DFT results

MgSnF6 in Fm-3m by DFT (r2SCAN) -> net magnetization 0.0 μB/atom
B1 rubidium fluoride by r2SCAN+rVV10 -> net magnetization 0.0 μB/atom
LiO₈TbW₂ in P2, #3 by DFT (r2SCAN) (remark: 4f moments left out) -> net magnetization 0.0 μB/atom
tricadmium tellurate in R3, #146 by hybrid DFT (HSE06) -> net magnetization 0.0 μB/atom
calcium diiodide in Fd3̄m, #227 by r2SCAN+rVV10 -> net magnetization 0.0 μB/atom
TiCl2 in Fm-3m by DFT (LDA) -> net magnetization 0.7 μB/atom
magnesium molybdate in Cmcm, #63 by DFT (r2SCAN) -> net magnetization 0.0 μB/atom
LS2 in Ccc2, #37 by r2SCAN+rVV10 -> net magnetization 0.0 μB/atom
In₂Mg₂N₄Sr in Cm, #8 by DFT (r2SCAN) -> net magnetization 0.0 μB/atom
Br₆GdKNa₂ in P2₁, #4 by r2SCAN+rVV10 (remark: the magnetic order is undecided) -> net magnetization 0.7 μB/atom
Ag₂Cd₄PdPt in P4mm, #99 by r2SCAN+rVV10 -> net magnetization 0.0 μB/atom
rhombohedral lanthanum gallium oxide by hybrid DFT (HSE06) -> net magnetization 0.0 μB/atom